Simulation summary

Sc4SbSe2 (Cmcm, orthorhombic) by r²SCAN → Bader partial charge averaged over Sc sites 1.34 e, Bader partial charge averaged over Sb sites -1.96 e, Bader partial charge averaged over Se sites -1.71 e
Al6AuTb2Si4 (R-3m, rhombohedral) by r²SCAN → formation enthalpy -0.45 eV atom⁻¹
Y3Cu4Al7 (C2/m) by r²SCAN → ρλ along the worst axis 24.6 ×10⁻¹⁶ Ω m²
RhTeCl (C2/m), at 300 K by r2SCAN+rVV10 → median mean free path of heat-carrying phonons 38 nm, thermal-conductivity-weighted median phonon group velocity 2.0 km s⁻¹, median τ of heat-carrying phonons 17 ps